Within SevenNet-0 (machine-learned potential), the Pt-Au compound PtAu5 in C2/m, monoclinic is found to have a unit-cell volume (12 atoms) of 211.6 Å³.

Within SevenNet-0 (machine-learned potential), Ag2CuAsSe4 in I-4 is found to have a unit cell volume (Z = 2) of 402.7 Å³.

Within DFT-PBEsol, RbSbTe2 in R3m, rhombohedral is found to have a cell volume (hexagonal axes, 12 atoms) of 437.4 Å³.

the rubidium copper manganese selenide RbCuMnSe2 in I-4m2, tetragonal was studied in DFT-r2SCAN, where its unit cell volume (10 atoms) equals 240.3 Å³.

the Pd-Ga compound Pd7Ga3 in C2/m, monoclinic was studied in MACE-MPA-0 (machine-learned potential), where its cell volume V equals 302.7 Å³ and its number of atoms in the cell equals 20.

Within PET-OMAD-S (machine-learned potential), Mg3CdAs8 in C222 is found to have a unit cell volume of 574.5 Å³, a number of atoms in the cell of 24 and a volume per atom of 23.94 Å³.

Within DFT-PBE, the Ca-Mg-Sn compound CaMg7Sn4 in P-43m, cubic is found to have a volume of the conventional unit cell (Z = 1) of 329.9 Å³.

the lanthanum scandium silicide LaScSi in I4/mmm, tetragonal was studied in DFT-r2SCAN, where its unit cell volume equals 308.2 Å³ and its number of formula units Z equals 4.

In2B2AsP3 in Fmm2, orthorhombic was studied in DFT-PBE, where its unit cell volume (32 atoms) equals 599.0 Å³.

Sn2GeSiO8 in Cmmm was studied in DFT-r2SCAN, where its cell volume (24 atoms) equals 246.9 Å³.

BaHgO2 in P3121 was studied in DFT-PBE, where its unit cell volume equals 255.2 Å³ and its number of atoms in the cell equals 12.

the Nb-Rh compound NbRh in P4/mmm, tetragonal was studied in PET-MAD-S 1.6 (machine-learned potential), where its volume of the unit cell equals 31.33 Å³, its number of formula units Z equals 1 and its volume per atom equals 15.67 Å³.

Nb2Ru in P-3m1 was studied in DFT-r2SCAN, where its unit cell volume equals 98.16 Å³ and its number of atoms in the cell equals 6.

Within r2SCAN+U, the scandium chromium oxide Sc4Cr2O9 in P-3c1, trigonal is found to have a conventional cell volume of 330.9 Å³, a number of formula units Z of 2 and a volume per atom of 11.03 Å³.

Within DFT-r2SCAN, USbAs in P4/nmm, tetragonal is found to have a unit-cell volume of 149.4 Å³ and a number of atoms in the cell of 6.

Ca2Sc8Pt9 in P4/mmm was studied in DFT-r2SCAN, where its unit-cell volume equals 365.8 Å³ and its number of formula units Z equals 1.